{"compound": "AlNi6Ga", "space_group": "No. 123", "method": "DFT (PBEsol)", "conventional cell volume [Å³]": 87.61, "number of formula units Z": 1}
{"compound": "Sr2LuO3F", "space_group": "No. 129", "method": "HSE06 hybrid DFT", "unit cell volume [Å³]": 232.8, "number of atoms in the cell": 14}
{"compound": "InBr2Cl", "space_group": "No. 5", "method": "HSE06+D3", "cell volume (16 atoms) [Å³]": 496.7}
{"compound": "SbGa2Al3As6", "space_group": "No. 156", "method": "HSE06 hybrid DFT", "conventional cell volume (Z = 1) [Å³]": 293.7, "volume per atom [Å³]": 24.48}
{"compound": "tantalum mononitride", "space_group": "No. 221", "method": "optPBE-vdW", "cell volume [Å³]": 77.46, "number of formula units Z": 3}
{"compound": "SnC", "space_group": "P3m1", "method": "DFT (PBE)", "volume of the conventional unit cell (10 atoms) [Å³]": 164.4}
{"compound": "Y2CdCu", "space_group": "No. 123", "method": "DFT (PBEsol)", "unit cell volume (Z = 1) [Å³]": 91.03}
{"compound": "HfZr2N3", "space_group": "No. 187", "method": "PET-OMAD-S (machine-learned potential)", "unit-cell volume [Å³]": 139.2, "number of atoms in the cell": 12, "volume per atom [Å³]": 11.60}
{"compound": "ordered Hf0.5Zr0.5O2", "space_group": "No. 7", "method": "SevenNet-l3i5 (machine-learned potential)", "unit-cell volume (12 atoms) [Å³]": 143.6}
{"compound": "HfVAs", "space_group": "No. 139", "method": "r2SCAN meta-GGA", "volume of the conventional unit cell [Å³]": 196.0, "number of atoms in the cell": 12, "volume per atom [Å³]": 16.33}
{"compound": "Ta3NbMo2", "space_group": "No. 139", "method": "DFT (PBEsol)", "conventional cell volume [Å³]": 401.3, "number of formula units Z": 4}
{"compound": "CsAgF6", "space_group": "No. 148", "method": "HSE06 hybrid DFT", "cell volume (hexagonal axes) [Å³]": 459.8, "number of atoms in the cell": 24, "volume per atom [Å³]": 19.16}
{"compound": "NaGa4", "space_group": "No. 139", "method": "MS-B86bl", "volume of the conventional unit cell [Å³]": 201.4, "number of formula units Z": 2}
{"compound": "TeSe3", "space_group": "Cmmm", "method": "PET-OMAD-S (machine-learned potential)", "unit cell volume (Z = 2) [Å³]": 190.4}
{"compound": "ZnPbF6", "space_group": "No. 148", "method": "DFT (PBEsol)", "conventional cell volume (hexagonal axes) [Å³]": 343.2, "number of atoms in the cell": 24}
{"compound": "ZrTiAg", "space_group": "Cm", "method": "EAM (force field)", "unit cell volume [Å³]": 117.4, "number of formula units Z": 2}
{"compound": "Ge4Si", "space_group": "No. 141", "method": "MACE-MPA-0 (machine-learned potential)", "cell volume [Å³]": 452.5, "number of formula units Z": 4, "volume per atom [Å³]": 22.63}
{"compound": "Al3InGaN5", "space_group": "R3m", "method": "DFT-LDA", "unit cell volume (hexagonal axes) [Å³]": 273.5, "number of formula units Z": 3}
{"compound": "TaWMo2P4", "space_group": "Amm2", "method": "PET-OMat-S (machine-learned potential)", "volume of the unit cell (Z = 2) [Å³]": 238.3, "volume per atom [Å³]": 14.90}
{"compound": "SnSiC2", "space_group": "No. 186", "method": "r2SCAN+D3(BJ)", "unit cell volume [Å³]": 104.4, "number of formula units Z": 2}
{"compound": "ScPt3Ge", "space_group": "No. 99", "method": "r2SCAN meta-GGA", "cell volume V (Z = 1) [Å³]": 90.69}
{"compound": "C4H12F2CuN20", "space_group": "No. 104", "method": "rVV10", "conventional cell volume (78 atoms) [Å³]": 707.7}
{"compound": "Y2ScInO", "space_group": "No. 123", "method": "SevenNet-l3i5 (machine-learned potential)", "unit cell volume [Å³]": 104.2, "number of formula units Z": 1, "volume per atom [Å³]": 20.85}
{"compound": "VNiSi", "space_group": "No. 62", "method": "r2SCAN meta-GGA", "conventional cell volume [Å³]": 146.3, "number of atoms in the cell": 12, "volume per atom [Å³]": 12.19}
{"compound": "HfTa2MoO6", "space_group": "No. 146", "method": "PET-OMat-S (machine-learned potential)", "conventional cell volume (hexagonal axes) [Å³]": 362.7, "number of atoms in the cell": 30}
{"compound": "FePbGe", "space_group": "No. 132", "method": "r2SCAN meta-GGA", "cell volume [Å³]": 228.1, "number of atoms in the cell": 12}
{"compound": "FeCo5Ga6", "space_group": "No. 71", "method": "r2SCAN meta-GGA", "unit cell volume (Z = 2) [Å³]": 282.2}
{"compound": "Ni2Si3", "space_group": "No. 194", "method": "r2SCAN meta-GGA", "cell volume (Z = 2) [Å³]": 128.3}
{"compound": "magnesium telluride", "space_group": "No. 166", "method": "rev-vdW-DF2", "unit cell volume (hexagonal axes) [Å³]": 396.3, "number of formula units Z": 6}
{"compound": "Cl", "space_group": "Cmce", "method": "r2SCAN+rVV10", "cell volume [Å³]": 204.4, "number of atoms in the cell": 8}
{"compound": "Rb2SrCdBi2", "space_group": "No. 115", "method": "DFT (PBEsol)", "volume of the unit cell (6 atoms) [Å³]": 237.6, "volume per atom [Å³]": 39.60}
{"compound": "Rb3AuI2", "space_group": "No. 71", "method": "DFT-LDA", "unit-cell volume (12 atoms) [Å³]": 509.4}